First-principles data

MnNiCuGa in F-43m, cubic by DFT-r2SCAN => Mn 3d PDOS at E_F (states/eV/Mn atom) 0.41, Ni 3d PDOS at E_F (states/eV/Ni atom) 0.46, Cu 3d PDOS at E_F (states/eV/Cu atom) 0.093, Ga 4s PDOS at E_F (states/eV/Ga atom) 0.045, Ga 4p PDOS at E_F (states/eV/Ga atom) 0.30
TiVW in P-1, triclinic by DFT-r2SCAN => Ti 3d PDOS at E_F (states/eV/Ti atom) 1.21, V 3d PDOS at E_F (states/eV/V atom) 1.06, W 5d PDOS at E_F (states/eV/W atom) 0.53
Ni(NO3)3 in Ima2, orthorhombic by r2SCAN+U => Ni 3d PDOS at E_F (states/eV/Ni atom) 0.17, N 2p PDOS at E_F (states/eV/N atom) 0.001, O 2p PDOS at E_F (states/eV/O atom) 0.16
BaV6S8 in R-3, rhombohedral by DFT-r2SCAN => Ba 5d PDOS at E_F (states/eV/Ba atom) 0.097, V 3d PDOS at E_F (states/eV/V atom) 1.12, S 3p PDOS at E_F (states/eV/S atom) 0.16
Sc2RuZn in P4/mmm by DFT-r2SCAN => Sc 3d PDOS at E_F (states/eV/Sc atom) 0.59, Ru 4d PDOS at E_F (states/eV/Ru atom) 0.28, Zn 3d PDOS at E_F (states/eV/Zn atom) 0.014
Ag2NiF6 in P42/mnm, tetragonal by r2SCAN+U => Ag 4d PDOS at E_F (states/eV/Ag atom) 0.12, Ni 3d PDOS at E_F (states/eV/Ni atom) 0.026, F 2p PDOS at E_F (states/eV/F atom) 0.032
CaMg3Rh4 in P4/mmm, tetragonal by DFT-r2SCAN => Ca 3d PDOS at E_F (states/eV/Ca atom) 0.19, Rh 4d PDOS at E_F (states/eV/Rh atom) 0.63
Ti2GeC in R-3m, rhombohedral by DFT-r2SCAN => Ti 3d PDOS at E_F (states/eV/Ti atom) 0.89, Ge 4s PDOS at E_F (states/eV/Ge atom) 0.020, Ge 4p PDOS at E_F (states/eV/Ge atom) 0.24, C 2p PDOS at E_F (states/eV/C atom) 0.058
BiTiSe2 in P2/c, monoclinic by DFT-r2SCAN => Bi 6s PDOS at E_F (states/eV/Bi atom) 0.027, Bi 6p PDOS at E_F (states/eV/Bi atom) 0.57, Ti 3d PDOS at E_F (states/eV/Ti atom) 1.13, Se 4p PDOS at E_F (states/eV/Se atom) 0.096
Ca2PdIn3 in P63/mmc by DFT-r2SCAN => Ca 3d PDOS at E_F (states/eV/Ca atom) 0.28, Pd 4d PDOS at E_F (states/eV/Pd atom) 0.18, In 5s PDOS at E_F (states/eV/In atom) 0.059, In 5p PDOS at E_F (states/eV/In atom) 0.33
CoPt2 in I4/mmm, tetragonal by DFT-r2SCAN => Co 3d PDOS at E_F (states/eV/Co atom) 0.90, Pt 5d PDOS at E_F (states/eV/Pt atom) 0.37
Zr3PTe3 in P21/m, monoclinic by r2SCAN+rVV10 => Zr 4d PDOS at E_F (states/eV/Zr atom) 0.75, P 3p PDOS at E_F (states/eV/P atom) 0.052, Te 5s PDOS at E_F (states/eV/Te atom) 0.008, Te 5p PDOS at E_F (states/eV/Te atom) 0.14
AgAuZn2 in Fm-3m by DFT-r2SCAN => Ag 4d PDOS at E_F (states/eV/Ag atom) 0.033, Au 5d PDOS at E_F (states/eV/Au atom) 0.053, Zn 3d PDOS at E_F (states/eV/Zn atom) 0.004
Y2Fe2Al in Immm, orthorhombic by DFT-r2SCAN => Y 4d PDOS at E_F (states/eV/Y atom) 0.52, Fe 3d PDOS at E_F (states/eV/Fe atom) 0.61, Al 3p PDOS at E_F (states/eV/Al atom) 0.59
Ba4MgIn2 in R-3m by DFT-r2SCAN => Ba 5d PDOS at E_F (states/eV/Ba atom) 0.71, In 5s PDOS at E_F (states/eV/In atom) 0.022, In 5p PDOS at E_F (states/eV/In atom) 1.71
TmAu in Cmcm by DFT-r2SCAN => Tm 5d PDOS at E_F (states/eV/Tm atom) 0.89, Au 5d PDOS at E_F (states/eV/Au atom) 0.042
LiB15 in Imma, orthorhombic by DFT-r2SCAN => B 2p PDOS at E_F (states/eV/B atom) 0.021
AgRh5Se8 in F-43m, cubic by DFT-r2SCAN => Ag 4d PDOS at E_F (states/eV/Ag atom) 0.085, Rh 4d PDOS at E_F (states/eV/Rh atom) 0.52, Se 4p PDOS at E_F (states/eV/Se atom) 0.36
Cu3Ag in P63/mmc, hexagonal by DFT-r2SCAN => Cu 3d PDOS at E_F (states/eV/Cu atom) 0.096, Ag 4d PDOS at E_F (states/eV/Ag atom) 0.062
Pa3N4Se in P4/mmm, tetragonal by DFT-r2SCAN => Pa 6d PDOS at E_F (states/eV/Pa atom) 0.080, Pa 5f PDOS at E_F (states/eV/Pa atom) 0.40, N 2p PDOS at E_F (states/eV/N atom) 0.008, Se 4p PDOS at E_F (states/eV/Se atom) 0.006
ScAu4In in C2/m by DFT-r2SCAN => Sc 3d PDOS at E_F (states/eV/Sc atom) 0.63, Au 5d PDOS at E_F (states/eV/Au atom) 0.051, In 5s PDOS at E_F (states/eV/In atom) 0.10, In 5p PDOS at E_F (states/eV/In atom) 0.31
SrCu2In4 in Pnma, orthorhombic by DFT-r2SCAN => Sr 4d PDOS at E_F (states/eV/Sr atom) 0.33, Cu 3d PDOS at E_F (states/eV/Cu atom) 0.073, In 5s PDOS at E_F (states/eV/In atom) 0.076, In 5p PDOS at E_F (states/eV/In atom) 0.31
YMg5 in P-62m, hexagonal by DFT-r2SCAN => Y 4d PDOS at E_F (states/eV/Y atom) 1.21
Y11Ir4Zn9 in Cmmm, orthorhombic by DFT-r2SCAN => Y 4d PDOS at E_F (states/eV/Y atom) 0.70, Ir 5d PDOS at E_F (states/eV/Ir atom) 0.23, Zn 3d PDOS at E_F (states/eV/Zn atom) 0.010
Ta2VRu in P4/mmm by DFT-r2SCAN => Ta 5d PDOS at E_F (states/eV/Ta atom) 0.24, V 3d PDOS at E_F (states/eV/V atom) 0.73, Ru 4d PDOS at E_F (states/eV/Ru atom) 0.26
Sc5Ru in C2/m, monoclinic by DFT-r2SCAN => Sc 3d PDOS at E_F (states/eV/Sc atom) 0.75, Ru 4d PDOS at E_F (states/eV/Ru atom) 0.16
Zr3MnGa3Ge2 in P-62m, hexagonal by DFT-r2SCAN => Zr 4d PDOS at E_F (states/eV/Zr atom) 0.55, Mn 3d PDOS at E_F (states/eV/Mn atom) 0.76, Ga 4s PDOS at E_F (states/eV/Ga atom) 0.018, Ga 4p PDOS at E_F (states/eV/Ga atom) 0.11, Ge 4s PDOS at E_F (states/eV/Ge atom) 0.012, Ge 4p PDOS at E_F (states/eV/Ge atom) 0.061
Sc3Te in P21/m, monoclinic by DFT-r2SCAN => Sc 3d PDOS at E_F (states/eV/Sc atom) 0.61, Te 5s PDOS at E_F (states/eV/Te atom) 0.006, Te 5p PDOS at E_F (states/eV/Te atom) 0.054
NiAlP in F-43m, cubic by DFT-r2SCAN => Ni 3d PDOS at E_F (states/eV/Ni atom) 0.21, Al 3p PDOS at E_F (states/eV/Al atom) 0.015, P 3p PDOS at E_F (states/eV/P atom) 0.070
LuNi2B2 in C2/c, monoclinic by DFT-r2SCAN => Lu 5d PDOS at E_F (states/eV/Lu atom) 0.50, Lu 4f PDOS at E_F (states/eV/Lu atom) 0.004, Ni 3d PDOS at E_F (states/eV/Ni atom) 0.48, B 2p PDOS at E_F (states/eV/B atom) 0.30
Pd3PtAu in P21/c, monoclinic by DFT-r2SCAN => Pd 4d PDOS at E_F (states/eV/Pd atom) 1.18, Pt 5d PDOS at E_F (states/eV/Pt atom) 1.55, Au 5d PDOS at E_F (states/eV/Au atom) 0.32
MgMn2S4 in I41/amd, tetragonal by DFT-r2SCAN => Mn 3d PDOS at E_F (states/eV/Mn atom) 0.35, S 3p PDOS at E_F (states/eV/S atom) 0.27